Computed values

PBE+D3(BJ) run on MoWV2S8 (Pmm2) finished: volume of the conventional unit cell = 202.1 Å³, number of formula units Z = 1